First-principles data

formula & symmetry & method & result \\
\hline
alpha-quartz GeO$_{2}$ & P3$_{1}$21 & DFT-PBEsol & conventional cell volume (Z = 3) 122.6 Å³ \\
rhombohedral PbZrO$_{3}$ & R3c & DFT-r2SCAN & unit cell volume (hexagonal axes) 437.1 Å³; number of atoms in the cell 30; volume per atom 14.57 Å³ \\
trigonal In$_{2}$Se & P$\bar{3}$m1 & r²SCAN+rVV10 & conventional cell volume (3 atoms) 79.98 Å³ \\
rock-salt PbSe & Fm-3m & GFN1-xTB (tight binding) & volume of the conventional unit cell (8 atoms) 207.8 Å³ \\